DFT results

r2SCAN+U gives CaLaFeMoO₆ (space group P2₁) a lowest Γ-point optical vibrational wavenumber of 93 cm⁻¹.
r²SCAN predicts that Sr₂GaTaO₆ (space group I4/m) has a lowest Γ-point optical vibrational wavenumber of 19 cm⁻¹ and a maximum zone-center phonon frequency without the nonanalytic correction of 854 cm⁻¹.
r2SCAN+D4 predicts that BiAsO₃ (space group P1̄) has a lowest Γ-point optical vibrational wavenumber of 58 cm⁻¹ and a maximum phonon frequency ω_max at Γ (with NAC) of 781 cm⁻¹.